Calculated properties

Task: estimate the r2SCAN+U result for the barium chromium fluoride BaCrF7 (P2_1/c, no. 14).
Answer: energy above the convex hull 16 meV/atom, D(EF) 0.47 per eV per atom, unrenormalized Sommerfeld coefficient γ0 9.99 mJ/(mol K²) and mass density 4.19 g/cc

Q: What does r²SCAN give for TbIr4B4 (P42/n) (remark: 4f levels left out)?
A: The energy above the convex hull is 0.0 meV/atom, the D(EF) is 0.24 per eV per atom, the unrenormalized Sommerfeld coefficient γ0 is 5.13 mJ/(mol K²), the mass density is 14.08 g/cc and the E_form (SOC) is -0.614 eV atom⁻¹.

Task: estimate the r²SCAN result for the vanadium iron phosphide VFeP (P2_1/m, no. 11).
Answer: energy above the convex hull 22 meV/atom, E_coh 4.93 eV atom⁻¹, D(EF) 0.31 per eV per atom, unrenormalized Sommerfeld coefficient γ0 2.22 mJ/(mol K²) and mass density 6.65 g/cc

Task: estimate the r2SCAN+rVV10 result for C10H14CdN4O4 (P-1).
Answer: CV at 50 K 86 J/(mol K), CV at 100 K 168 J/(mol K), CV at 200 K 251 J/(mol K), CV at 298 K 323 J/(mol K), CV at 600 K 515 J/(mol K) and CV at 1000 K 644 J/(mol K)